First-principles data

HSE06 gives B2 H1 Li1 O5 Zn1 (space group P1) a calculated direct band gap of 6.22 eV, a calculated density of 2.89 g/cm³ and a signed distance to the hull of all other phases (positive above) of 40 meV per atom. r2SCAN+rVV10 predicts that Cs2 Ge2 Hg3 Te8 (space group C2) has a calculated direct band gap of 0.81 eV. HSE06 gives NaCo(CO3)2 (space group R-3) a calculated direct band gap of 4.30 eV. In the lab, CdGeP2 (I-42d) shows a band gap of 1.8 eV (0 K) and a density of 4.48 g/cm³ (chalcopyrite). HSEsol predicts that chalcopyrite CdGeP2 (space group I-42d) has a calculated direct band gap of 1.77 eV, a calculated density of 4.69 g/cm³ and a signed distance to the hull of all other phases (positive above) of -16 meV per atom. r2SCAN gives RbBH4 (space group Pnma) a calculated direct band gap of 6.48 eV. HSE06 gives Hg1 Pd1 S2 (space group I41/a) a calculated direct band gap of 1.76 eV. r2SCAN gives Cu1 Eu1 F1 Te1 (space group P4/nmm) a calculated direct band gap of 0.88 eV. HSE06 predicts that S2 Sm1 Tl1 (space group R-3m) (remark: 4f levels left out) has a calculated direct band gap of 2.94 eV. HSE06 gives Cl6 Ga1 Sb1 (space group P21/c) a calculated direct band gap of 4.61 eV. In the lab, LiNO3 (R-3c) shows a density of 2.38 g/cm³ (given as specific gravity). HSE06 predicts that LiNO3 (lithium nitrate) (space group R-3c) has a calculated direct band gap of 5.68 eV, a calculated density of 2.36 g/cm³ and a signed distance to the hull of all other phases (positive above) of -219 meV per atom. HSE06 predicts that NaLi2Zn3P3 (space group Imm2) has a calculated direct band gap of 2.20 eV. HSE06 predicts that Mo1 O6 Ra2 Sr1 (space group C2/m) has a calculated direct band gap of 3.53 eV. HSE06 predicts that N3 Na4 Re1 (space group Cc) has a calculated direct band gap of 3.79 eV. HSE06 predicts that CsGa3As2S2 (space group I-4m2) has a calculated direct band gap of 1.78 eV. r2SCAN predicts that Ba1 O6 Os2 (space group P-31m) has a calculated direct band gap of 1.07 eV. HSE06 gives Br6 Cu1 Rb2 Rh1 (space group Fm-3m) a calculated direct band gap of 1.46 eV. PBE gives Ca2 Fe1 N2 (space group C2/m) a calculated direct band gap of 0.32 eV. r2SCAN gives K1 Sc1 Te4 Zn2 (space group C2/m) a calculated direct band gap of 1.52 eV. r2SCAN gives Br2 Cs2 Mn1 O6 V2 (space group Cmm2) a calculated direct band gap of 1.66 eV. HSE06 predicts that Ca1 O2 Sr1 (space group Pmmn) has a calculated direct band gap of 4.97 eV. HSE06 gives H6 Ir1 La1 (space group R-3m) a calculated direct band gap of 3.30 eV and a calculated Eg^SOC of 3.14 eV. HSE06 predicts that Cs2NaSbCl6 double perovskite (space group Fm-3m) has a calculated direct band gap of 4.07 eV. HSE06 gives LaTaO4 (lanthanum orthotantalate) (space group C2/c) a calculated direct band gap of 5.87 eV. HSE06 predicts that In2 O9 Si3 Zr1 (space group P63/m) has a calculated direct band gap of 3.58 eV, a calculated density of 4.16 g/cm³ and a signed distance to the hull of all other phases (positive above) of 81 meV per atom. PBE0 predicts that Na2 O7 Sr1 Ta2 (space group I4/mmm) has a calculated direct band gap of 5.04 eV and a calculated density of 6.40 g/cm³. HSE06 predicts that Cs4 O5 U1 (space group I4) has a calculated direct band gap of 3.96 eV. HSE06 predicts that Sr3SiI2 (space group Immm) has a calculated direct band gap of 0.61 eV. HSE06 predicts that Cd1 I3 Li1 (space group P-3m1) has a calculated direct band gap of 2.42 eV. r2SCAN+rVV10 gives Al1 Na1 S1 Se1 (space group Pna21) a calculated direct band gap of 3.87 eV. HSE06 gives Br6 Cs2 Sc1 Tl1 (space group Fm-3m) a calculated direct band gap of 3.93 eV. r2SCAN gives Li2FeInO4 (space group Pmm2) a calculated direct band gap of 1.93 eV. r2SCAN gives Ga3 Si6 Tc5 Zn1 (space group P-1) a calculated direct band gap of 0.60 eV.